Calculated properties

## Au1 O3 V1 (Imma)
DFT-r2SCAN results
volume: 19.1 Å³ per atom

## AlB2-type UB$_{2}$
DFT-r2SCAN results
bulk modulus: 205 GPa
lab value: bulk modulus = 216 GPa

## Mn8 Ta1 Zr3 (Cm)
DFT-r2SCAN results
net moment: 0.41 μB per atom

## ordered Hf$_{0.5}$Zr$_{0.5}$O$_{2}$ (Pc), titanium–yttrium complex (Ti$_{\mathrm{Hf}}$–Y$_{\mathrm{Hf}}$), ordered alloy structure
PBE0 results
remark: the host may rearrange around Ti_Hf–Y_Hf(+1)
transition level above valence band (+1/0): 0.98 eV